DFT results

BeY2O4 (Pnma) by DFT-r2SCAN -> electron Fröhlich parameter α_e 2.23, polaron binding energy for electrons 155 meV, polaronic electron mass 0.84 m_e, hole Fröhlich parameter α_h 4.93, h⁺ polaron binding energy 362 meV, effective longitudinal optical phonon frequency 67 meV
HfSrSiO5 (C2/c) by DFT-r2SCAN -> electron Fröhlich parameter α_e 4.12, polaron binding energy for electrons 215 meV, polaronic electron mass 2.1 m_e, effective longitudinal optical phonon frequency 49 meV
LaSeO3F (P-1) by DFT-r2SCAN -> electron Fröhlich parameter α_e 7.00, hole Fröhlich parameter α_h 7.31, effective longitudinal optical phonon frequency 48 meV
Ge2B2O5 (P1) by DFT-r2SCAN -> electron Fröhlich parameter α_e 3.48, polaron binding energy for electrons 221 meV, polaronic electron mass 3.3 m_e, effective longitudinal optical phonon frequency 61 meV
SnPt2S6 (C2/m) by r2SCAN+rVV10 and r2SCAN -> electron Fröhlich parameter α_e 0.406, polaron binding energy for electrons 11 meV, polaronic electron mass 0.65 m_e, effective longitudinal optical phonon frequency 27 meV
BaSiB2Se6 (P1) by DFT-r2SCAN -> electron Fröhlich parameter α_e 1.48, polaron binding energy for electrons 29 meV, polaronic electron mass 0.71 m_e, effective longitudinal optical phonon frequency 19 meV
CaHPO3·H2O (P21/c) by r2SCAN+rVV10 and r2SCAN -> electron Fröhlich parameter α_e 5.28, polaron binding energy for electrons 344 meV, hole Fröhlich parameter α_h 12.0, effective longitudinal optical phonon frequency 60 meV